DFT results

Na3Zn2AuO6 (C2/m) / HSE / calculated minimum direct band gap 3.34 eV / bandgap calculated with spin–orbit coupling (SOC) 3.29 eV / calculated minimum vertical band gap in the presence of SOC 3.39 eV
FeDySi (P4/nmm, tetragonal) / r²SCAN / interband ε2 at 0.5 eV 64 / interband ε2 at 0.75 eV 38 / interband ε2 at 1 eV 27 / interband ε2 at 1.25 eV 23 / interband ε2 at 1.5 eV 19 / interband ε2 at 2 eV 15
GaLaSe2 (Cm, monoclinic), T = 600 K / r²SCAN+rVV10 / cubic anharmonic force as a percentage of the harmonic force at classical thermal displacements 27 / 4ph percentage of the scattering rate of heat-carrying modes 10 / coherence contribution to lattice thermal conductivity in percent 14
RbPtO6I (P312) / HSE06+BSE / first bright exciton energy EX 3.214 eV
Sn2AuSb2 (Pbam, orthorhombic) / r²SCAN+rVV10 / plasma frequency ωp 5.98 eV / root-mean-square Fermi velocity 8.92 ×10⁵ m/s / ρ·λ 13.3 ×10⁻¹⁶ Ω m² / minimum plasma energy ħω_p 5.00 eV / maximum plasma frequency 7.18 eV / resistivity–mean free path product along the best axis 9.36 ×10⁻¹⁶ Ω m²
MgAg4In (C2/m) / r²SCAN / unscreened plasma energy of the conduction electrons 8.00 eV / minimum unscreened plasma energy over polarizations 7.81 eV / lowest-energy plasmon 7.81 eV / LSPR quality factor −ε′/ε″ (λ = 633 nm) 1.2 / solar absorptance at zero transmittance 20 % / visible light transmittance of a 10 nm film 31 %
ZnNbF6 (P42nm) / r²SCAN (remark: the magnetic order is undecided) / maximum on-site magnetic moment 0.47 Bohr magnetons / magnetisation μ0M 0.00 T / FM stabilisation energy against the most favourable competing order 0.0 meV per magnetic atom
W2BaO6 (Cmcm, orthorhombic) / HSE / theoretical density 7.95 g/cm3 / ΔE vs. competing phases 80 meV atom⁻¹